First-principles data

| Formula | Symmetry | Method | Energy of formation [eV/atom] |
|---|---|---|---|
| C₂SiW | R3m | PBEsol | 0.3 |